DFT results

| Crystal | Space group | Functional | Result |
|---|---|---|---|
| AgSbSe | Pnma | HSE06 | calculated E$_{g}$^dir 0.62 eV; calculated electronic band gap E$_{g}$ with SOC included 0.46 eV |
| Na2V3O5(PO4)2 | Pccn | HSE06 | calculated E$_{g}$^dir 2.54 eV |